WSi$_{2}$ on top of Si(110), with interfacial Sb was studied in r2SCAN with HSE06 band edges (remark: this method failed its lab check), where its n-SBH equals 0.34 eV and its p-SBH equals 0.78 eV.
Within r2SCAN with HSE06 band edges, NiBi$_{2}$ on top of 3C-SiC(001) (remark: this method failed its lab check) is found to have an n-SBH of 0.67 eV and a p-SBH of 1.55 eV.
3C-Ag(111)/orthorhombic GeF$_{2}$(101) was studied in r2SCAN+rVV10 with HSE06 band edges (remark: this method failed a lab check: a barrier's change between two metals on one substrate), where its n-SBH equals 2.01 eV and its p-SBH equals 3.14 eV.
Within r2SCAN+rVV10 with HSE06 band edges, rhombohedral Ni$_{3}$Se$_{2}$(10-11)/rhombohedral InF$_{3}$(11-20) (remark: this method failed a lab check: a barrier's change between two metals on one substrate) is found to have an n-SBH of 0.45 eV and a p-SBH of 5.99 eV.